DFT results

With PBEsol, quasi-harmonic to first order, at constant pressure, with the electrons' part, if any, we obtain for Ti2C in Fd-3m, no. 227 a C_p at 300 K (PBEsol) of 57.0 J/(mol K).
With PBEsol, quasi-harmonic to first order, at constant pressure, with the electrons' part, if any, we obtain for Dy2Tl5In in P4/mmm a C_p at 300 K (PBEsol) of 208.0 J/(mol K).